DFT results

We ran r2SCAN+rVV10 on amorphous Ge40Sb23Te37 (remark: a learned potential made the glass) and found that its mass density (ρ) is 5.68 g/cm^3.
We ran DFT-r2SCAN on Sc2Rh5AuB2 (P4/mbm) and found that its B quadrupolar coupling constant C_Q (absolute value) is 0.552 MHz and its frequency of the uppermost B NQR line is 0.300 MHz.
We ran r2SCAN+rVV10 with HSE06 band edges on Al on Zn's site in HgZn2Se3 (Cc) (site 4a at 0.0 0.42 0.0, in the growth that favours it most) and found that its charge-state +1 formation energy (E_F at the VB maximum) is -0.84 eV and its charge-state 0 formation energy (E_F at the VB maximum) is 0.58 eV.
When orthorhombic Cs2Mn3Se4 (Ibam, orthorhombic) is calculated with r2SCAN+rVV10, the per-axis rms displacement of Cs atoms from equilibrium at 0 K is 0.048 Å, the per-axis rms displacement of Mn atoms from equilibrium at 0 K is 0.049 Å and the per-axis rms displacement of Se atoms from equilibrium at 0 K is 0.047 Å.
When rhombohedral ScCuS2 (R-3m, rhombohedral) is calculated with DFT (LDA), the directional harmonic mean hole mass ⟨1/m_h*⟩⁻¹ is 0.460 mₑ.
When a magnesium-on-indium substitution (MgIn) in tetragonal CuInGeSe4 (I-4, tetragonal) is calculated with r2SCAN+rVV10 with HSE06 band edges, the (0/-1) CTL above the VBM is 0.07 eV and the (0/-1) CTL below the CBM is 1.67 eV.
When delta-AuSn (P63/mmc) (+1% uniaxial strain along [0001]) is calculated with DFT-PBEsol, the lowest zone-center optical phonon frequency (negative if imaginary) is 54.45 cm-1.
When electron transport in monoclinic Ag2SiS3 (P21/c, monoclinic) is calculated with r2SCAN + spin-orbit coupling, the maximum S²σ/τ at 900 K for abs(S) ≥ 100 μV/K is 10 ×10¹⁰ W/(m K² s).
We ran DFT-r2SCAN on monoclinic Na2ThGeS4 (P2/m, monoclinic) and found that its effective electron mass at 3° to the [101] direction is 0.71 mₑ, its effective electron mass in the b direction is 0.85 mₑ and its effective electron mass at 3° to the [10−1] direction is 6.2 mₑ.
We ran r2SCAN+rVV10 on Ba2BiInTe5 (Cmc21) and found that its per-atom electron population of the occupied Ba(5p) states is 6.0, its occupied Ba 5p band center relative to the valence band maximum is -12.90 eV, its per-atom electron population of the occupied Bi(6s) states is 2.0, its occupied Bi 6s band center relative to the valence band maximum is -10.39 eV, its per-atom electron population of the occupied Bi(6p) states is 2.5 and its per-atom electron population of the occupied In(5s) states is 1.1.
When rhombohedral CaNi3(CO3)4 (R32, rhombohedral) is calculated with r2SCAN+U shifted to the HSE06 gap, the direct optical absorption onset E_onset at 1 μm⁻¹ is 5.37 eV, the calculated offset of the absorption onset above the band gap is 0.31 eV, the direct optical absorption onset E_onset at 10 μm⁻¹ is 5.94 eV, the direct optical absorption coefficient α at λ = 589 nm is 0.00 per μm and the η_max of an ideal 0.5 μm thick solar cell (direct transitions only) is 0.0 %.
When monoclinic Bi2MgIrO6 (P21/c, monoclinic) is calculated with DFT-r2SCAN, the PDOS(E_F) of bismuth 6s orbitals per eV per atom of Bi is 0.009, the PDOS(E_F) of bismuth 6p orbitals per eV per atom of Bi is 0.028, the PDOS(E_F) of iridium 5d orbitals per eV per atom of Ir is 0.56 and the PDOS(E_F) of oxygen 2p orbitals per eV per atom of O is 0.057.